YbCu3Mn4O12 [Im-3] was studied in r²SCAN+U, where its net magnetization equals 0.45 μB/atom.
Within r²SCAN+U, BiCrTaO6 [Cmm2, orthorhombic] is found to have a net magnetization of 0.00 μB/atom.
Within HLE16, Cs2VMnF6 [Fm-3m, cubic] (lattice parameters set to Rb2VMnF6 values) is found to have a net magnetization of 0.20 μB/atom.
NaBaFeAmO6 [F-43m, cubic] was studied in r²SCAN+U, where its net magnetization equals 0.80 μB/atom.
Within r2SCAN meta-GGA, FePt2Zn [I4/mmm, tetragonal] is found to have a net magnetization of 0.99 μB/atom.
Within r²SCAN+U+rVV10, Rb4FeSbCl12 [P4/mmm, tetragonal] is found to have a net magnetization of 0.00 μB/atom.
SrHgO2 [R-3m, rhombohedral] was studied in r2SCAN meta-GGA, where its net magnetization equals 0.00 μB/atom.
Within r²SCAN+rVV10, C16H14CoN8 [P21/c] is found to have a net magnetization of 0.08 μB/atom.
Fe5Co3 [P4/mmm] was studied in r2SCAN meta-GGA, where its net magnetization equals 2.46 μB/atom.
Pt9Si2As6 [Fm-3m, cubic] was studied in r²SCAN+rVV10, where its net magnetization equals 0.00 μB/atom.
Within r2SCAN meta-GGA, NbCrP [P-62m, hexagonal] is found to have a net magnetization of 0.00 μB/atom.
YMnCo4 [F-43m] was studied in LDA+U+SOC, where its net magnetization equals 1.49 μB/atom.
RbCu2(SO4)2(OH)·H2O [Cm, monoclinic] was studied in r2SCAN meta-GGA, where its net magnetization equals 0.00 μB/atom.
FrCuNpTe3 [Cmcm, orthorhombic] was studied in r²SCAN+rVV10, where its net magnetization equals 0.00 μB/atom.
Within r2SCAN meta-GGA, NaCrAsO [Pmma] is found to have a net magnetization of 0.51 μB/atom.
orthorhombic CaZrO3 [Pnma, orthorhombic] was studied in r2SCAN meta-GGA, where its net magnetization equals 0.00 μB/atom.
Within r²SCAN+rVV10, Ag2OsBr6 [R-3, rhombohedral] is found to have a net magnetization of 0.00 μB/atom.
Within r2SCAN meta-GGA, La2Co3RuGe4 [P-4m2] is found to have a net magnetization of 0.00 μB/atom.
Within DFT (PBEsol), CsOsF6 [R-3] is found to have a net magnetization of 0.38 μB/atom.
Within r²SCAN+rVV10, Co2PdBi [Pmc2_1, orthorhombic] (remark: the magnetic order is undecided) is found to have a net magnetization of 0.89 μB/atom.
Mg4PdPt [I422, tetragonal] was studied in r2SCAN meta-GGA, where its net magnetization equals 0.00 μB/atom.
Within rev-vdW-DF2, NbCrPt6 [P4/mmm, tetragonal] is found to have a net magnetization of 0.43 μB/atom.
NaGdTiO4 [Pbcm, orthorhombic] was studied in r2SCAN meta-GGA, where its net magnetization equals 0.00 μB/atom.
HfZrTi2V2Ru2 [P-4m2] (on the lattice of HfZrTi2Mn2Ru2) was studied in DFT (PBEsol), where its net magnetization equals 0.34 μB/atom.
Zr2P4O11F6 [C2/m, monoclinic] was studied in r²SCAN+rVV10, where its net magnetization equals 0.00 μB/atom.
Within r2SCAN meta-GGA, K2ReF7 [C2/c, monoclinic] is found to have a net magnetization of 0.00 μB/atom.
La8In3Sn [Pmmn] was studied in r2SCAN meta-GGA, where its net magnetization equals 0.38 μB/atom.
InGaCr2O6 [R3] was studied in r²SCAN+U, where its net magnetization equals 0.60 μB/atom.
Within r2SCAN meta-GGA, Fe2RuGaC [P4/mmm, tetragonal] is found to have a net magnetization of 0.00 μB/atom.
Within r2SCAN meta-GGA, CrB-type YSi is found to have a net magnetization of 0.00 μB/atom.
Sc5P2 [P-1, triclinic] was studied in r2SCAN meta-GGA, where its net magnetization equals 0.00 μB/atom.
Within r2SCAN meta-GGA, MgNi2O3 [Cmmm, orthorhombic] is found to have a net magnetization of 0.20 μB/atom.